Simulation summary

monoclinic H3O8VY3 (No. 11) was studied in HSE, where its high-frequency dielectric constant equals 3.59, its index of refraction (n) equals 1.90, its birefringence Δn equals 0.027, its electronic zero-frequency reflectivity R(0) equals 0.096 and its optical polarizability equals 18.0 Å³ per formula unit.
Within r²SCAN, trigonal AlO8RbS2 (No. 164) (remark: has imaginary modes) is found to have a high-frequency dielectric constant of 2.26, an index of refraction (n) of 1.50, a birefringence Δn of 0.007, an electronic zero-frequency reflectivity R(0) of 0.041, an optical polarizability of 12.2 Å³ per formula unit and a wavenumber of the highest-lying longitudinal polar phonon of 1315 cm⁻¹.
Within HSE, cubic ye'elimite (Al6Ca4O16S) is found to have a high-frequency dielectric constant of 2.48, an index of refraction (n) of 1.57, a birefringence Δn of 0.000, an electronic zero-frequency reflectivity R(0) of 0.050 and an optical polarizability of 29.5 Å³ per formula unit. Measurements on Al6Ca4O16S (cubic) find a refractive index of 1.568.
rhombohedral Br18Cs2EuNb6 (No. 148) was studied in PBEsol+U, where its high-frequency dielectric constant equals 5.14, its ε_ion equals 2.86, its index of refraction (n) equals 2.27, its birefringence Δn equals 0.014, its electronic zero-frequency reflectivity R(0) equals 0.150 and its optical polarizability equals 108 Å³ per formula unit.
Within HSE, PuBr3-type Cl3Dy is found to have a high-frequency dielectric constant of 3.49, an index of refraction (n) of 1.87, a birefringence Δn of 0.172, an electronic zero-frequency reflectivity R(0) of 0.092 and an optical polarizability of 10.2 Å³ per formula unit.
Within HSE, trigonal AsO6RhSr (No. 149) is found to have a high-frequency dielectric constant of 5.14, an index of refraction (n) of 2.27, a birefringence Δn of 0.651, an electronic zero-frequency reflectivity R(0) of 0.151 and an optical polarizability of 16.4 Å³ per formula unit.
Within HSE, monoclinic BaNa2O6Si2 (No. 4) is found to have a high-frequency dielectric constant of 2.54, an index of refraction (n) of 1.59, a birefringence Δn of 0.020, an electronic zero-frequency reflectivity R(0) of 0.053 and an optical polarizability of 12.5 Å³ per formula unit.
trigonal Al3Ge2O14SbSr3 (No. 150) was studied in HSE, where its high-frequency dielectric constant equals 2.97, its index of refraction (n) equals 1.72, its birefringence Δn equals 0.013, its electronic zero-frequency reflectivity R(0) equals 0.070 and its optical polarizability equals 28.6 Å³ per formula unit.
Within HSE, cubic Ba2InNbO6 (No. 225) is found to have a high-frequency dielectric constant of 4.31, an index of refraction (n) of 2.08, a birefringence Δn of 0.000, an electronic zero-frequency reflectivity R(0) of 0.122 and an optical polarizability of 17.9 Å³ per formula unit.
monoclinic GaLiO8W2 (No. 13) was studied in HSE, where its high-frequency dielectric constant equals 4.17, its index of refraction (n) equals 2.04, its birefringence Δn equals 0.225, its electronic zero-frequency reflectivity R(0) equals 0.117 and its optical polarizability equals 15.8 Å³ per formula unit.
orthorhombic CaS4Sc2 (No. 62) was studied in r²SCAN, where its high-frequency dielectric constant equals 6.73, its ε_ion equals 12.4, its index of refraction (n) equals 2.59, its birefringence Δn equals 0.111, its electronic zero-frequency reflectivity R(0) equals 0.197 and its optical polarizability equals 22.8 Å³ per formula unit.
Within HSE, triclinic PS2ScSe2 (No. 2) is found to have a high-frequency dielectric constant of 5.68, an index of refraction (n) of 2.38, a birefringence Δn of 0.438, an electronic zero-frequency reflectivity R(0) of 0.167 and an optical polarizability of 20.9 Å³ per formula unit.
SrTa2O6 (C2/m) was studied in r²SCAN, where its high-frequency dielectric constant equals 3.61, its ε_ion equals 8.61, its index of refraction (n) equals 1.90, its birefringence Δn equals 0.170, its electronic zero-frequency reflectivity R(0) equals 0.096 and its optical polarizability equals 14.7 Å³ per formula unit.
Within r²SCAN, Mg3Al3N5 (R3m) is found to have a high-frequency dielectric constant of 4.46, a lowest zone-center optical phonon frequency of 114 cm⁻¹, a highest optical phonon frequency for q → 0 including the nonanalytic term of 882 cm⁻¹ and an average frequency of the IR-active modes of 347 cm⁻¹.
orthorhombic Mg2N4PSc (No. 31) was studied in r²SCAN, where its high-frequency dielectric constant equals 4.69, its ε_ion equals 5.61, its index of refraction (n) equals 2.17, its birefringence Δn equals 0.101, its electronic zero-frequency reflectivity R(0) equals 0.136 and its optical polarizability equals 12.3 Å³ per formula unit.
orthorhombic BaCr3La3O12Ti (No. 47) was studied in r²SCAN+U and HSE06 (remark: has imaginary modes), where its high-frequency dielectric constant equals 5.19, its index of refraction (n) equals 2.28, its birefringence Δn equals 0.020, its electronic zero-frequency reflectivity R(0) equals 0.152, its optical polarizability equals 33.2 Å³ per formula unit and its wavenumber of the highest-lying longitudinal polar phonon equals 760 cm⁻¹.
Within r²SCAN, triclinic Li2Mo2O10U (No. 2) is found to have a high-frequency dielectric constant of 3.38, an ε_ion of 4.76, an index of refraction (n) of 1.84, a birefringence Δn of 0.270, an electronic zero-frequency reflectivity R(0) of 0.087 and an optical polarizability of 24.1 Å³ per formula unit.
Within HSE, triclinic NaEu(C2O4)(SO3)·3H2O (No. 2) is found to have a high-frequency dielectric constant of 2.55, an index of refraction (n) of 1.60, a birefringence Δn of 0.065, an electronic zero-frequency reflectivity R(0) of 0.053 and an optical polarizability of 18.0 Å³ per formula unit.
Within r²SCAN and r²SCAN+rVV10, trigonal Mo2SeTe3 (No. 156) is found to have a high-frequency dielectric constant of 15.1, an ε_ion of 0.99, an index of refraction (n) of 3.89, a birefringence Δn of 1.418, an electronic zero-frequency reflectivity R(0) of 0.349 and an optical polarizability of 28.7 Å³ per formula unit.
Within r²SCAN, monoclinic AgF5Ge (No. 15) is found to have a high-frequency dielectric constant of 2.19, an ε_ion of 3.59, an index of refraction (n) of 1.48, a birefringence Δn of 0.036, an electronic zero-frequency reflectivity R(0) of 0.038 and an optical polarizability of 7.06 Å³ per formula unit.
Within HSE, Mg30ZnNiO32 (P4/mmm) is found to have a high-frequency dielectric constant of 3.06, an index of refraction (n) of 1.75, a birefringence Δn of 0.000, an electronic zero-frequency reflectivity R(0) of 0.074 and an optical polarizability of 57.8 Å³ per formula unit.
Within HSE, monoclinic BaCrO6Te (No. 5) is found to have a high-frequency dielectric constant of 3.71, an index of refraction (n) of 1.93, a birefringence Δn of 0.283, an electronic zero-frequency reflectivity R(0) of 0.100 and an optical polarizability of 15.1 Å³ per formula unit.
Ba2SrTi3O9 (Cmm2) was studied in r²SCAN (remark: has imaginary modes), where its high-frequency dielectric constant equals 5.50, its index of refraction (n) equals 2.35, its birefringence Δn equals 0.120, its electronic zero-frequency reflectivity R(0) equals 0.162, its optical polarizability equals 27.1 Å³ per formula unit and its wavenumber of the highest-lying longitudinal polar phonon equals 752 cm⁻¹.
Within HSE, tetragonal CuN2P (No. 122) is found to have a high-frequency dielectric constant of 5.44, an index of refraction (n) of 2.33, a birefringence Δn of 0.017, an electronic zero-frequency reflectivity R(0) of 0.160 and an optical polarizability of 5.45 Å³ per formula unit.
Ba2CrS4 (Pnma) was studied in r²SCAN+rVV10 and HSE06, where its high-frequency dielectric constant equals 5.89, its ε_ion equals 9.72, its index of refraction (n) equals 2.43, its birefringence Δn equals 0.173, its electronic zero-frequency reflectivity R(0) equals 0.173 and its optical polarizability equals 27.0 Å³ per formula unit.
Within r²SCAN+U and HSE06, monoclinic LaO7Ti3 (No. 11) is found to have a high-frequency dielectric constant of 6.02, an ε_ion of 30.0, an index of refraction (n) of 2.45, a birefringence Δn of 0.350, an electronic zero-frequency reflectivity R(0) of 0.177 and an optical polarizability of 19.7 Å³ per formula unit.
hexagonal CaO3Ru (No. 182) was studied in PBEsol+U, where its high-frequency dielectric constant equals 7.75, its ε_ion equals 6.45, its index of refraction (n) equals 2.78, its birefringence Δn equals 1.731, its electronic zero-frequency reflectivity R(0) equals 0.222 and its optical polarizability equals 11.0 Å³ per formula unit.
orthorhombic CsCuSe4Sm2 (No. 63) was studied in HSE, where its high-frequency dielectric constant equals 6.23, its index of refraction (n) equals 2.50, its birefringence Δn equals 0.168, its electronic zero-frequency reflectivity R(0) equals 0.183 and its optical polarizability equals 33.8 Å³ per formula unit.
tetragonal Ga2MgTe4 (No. 82) was studied in r²SCAN and r²SCAN+rVV10, where its high-frequency dielectric constant equals 7.73, its ε_ion equals 2.52, its index of refraction (n) equals 2.78, its birefringence Δn equals 0.072, its electronic zero-frequency reflectivity R(0) equals 0.222 and its optical polarizability equals 36.9 Å³ per formula unit.
Within HSE, tetragonal C4N4NiZn (No. 132) is found to have a high-frequency dielectric constant of 2.51, an index of refraction (n) of 1.58, a birefringence Δn of 0.120, an electronic zero-frequency reflectivity R(0) of 0.051 and an optical polarizability of 14.2 Å³ per formula unit.
Within HSE, tetragonal Ag2BaF2S2Sr (No. 99) is found to have a high-frequency dielectric constant of 4.52, an index of refraction (n) of 2.13, a birefringence Δn of 0.220, an electronic zero-frequency reflectivity R(0) of 0.130 and an optical polarizability of 20.6 Å³ per formula unit.
monoclinic Ba3Mo2O9Ti (No. 5) was studied in r²SCAN+U and PBEsol+U, where its high-frequency dielectric constant equals 7.91, its ε_ion equals 29.2, its index of refraction (n) equals 2.81, its birefringence Δn equals 0.398, its electronic zero-frequency reflectivity R(0) equals 0.226 and its optical polarizability equals 33.3 Å³ per formula unit.